Calculations on Sr3Al2ZrO9 [P-3m1] with r²SCAN yield a mean Bader basin volume (Sr) of 15.6 Å³, a mean Bader basin volume (Al) of 3.1 Å³, a mean Bader basin volume (Zr) of 9.5 Å³ and a mean Bader basin volume (O) of 13.1 Å³.